Calculated properties

1. SnGe6C [Pm]: PBE cell volume V (Z = 1) 177.5 Å³
2. LaCo2Ga2 [I4/mmm]: r²SCAN volume of the unit cell (10 atoms) 178.0 Å³